Calculated properties

With r²SCAN, we obtain for Sc2MgGa2 [#127] a London penetration depth without defects in r2SCAN, with any correction for spin-orbit coupling of 67 nm, a coherence length without defects in r2SCAN, with any correction for spin-orbit coupling of 978 nm, a product of λ and the phonons' mean square energy in r2SCAN, with any correction for spin-orbit coupling of 164 meV², a logarithmic mean energy of the phonons that couple in r2SCAN, with any correction for spin-orbit coupling of 17.6 meV and a depairing current density without defects of 2.3 MA/cm².